[HSE06] Sr3CdSb2O9 in #164: unit-cell volume (15 atoms) = 206.1 Å³, volume per atom = 13.74 Å³